Simulation summary

Crystal	Space group	Functional	Result
Mg5P2Te2	P-3m1	r2SCAN+rVV10	unit cell volume (Z = 1) 230.5 Å³
smithsonite (zinc carbonate)	-	AM05	unit cell volume (hexagonal axes) 281.6 Å³; number of atoms in the cell 30; volume per atom 9.386 Å³
ZnMg5Te2SSe3	P1, No. 1	AM05	unit cell volume (Z = 1) 326.1 Å³
lithium selenide LiSe8	P-1, No. 2	r2SCAN+D3(BJ)	unit cell volume 234.6 Å³; number of formula units Z 1
DyLi2Pb intermetallic	Fm-3m, No. 225	PBEsol+U	unit cell volume 344.7 Å³; number of atoms in the cell 16
tantalum (Ta)	Im-3m, No. 229	DFT-LDA	unit cell volume 34.45 Å³; number of atoms in the cell 2
MnCo intermetallic	Pm-3m, No. 221	DFT (PBEsol)	unit cell volume (Z = 1) 22.16 Å³
YAu2SnAl intermetallic	P4/nmm, No. 129	SevenNet-l3i5 (machine-learned potential)	unit cell volume (10 atoms) 217.1 Å³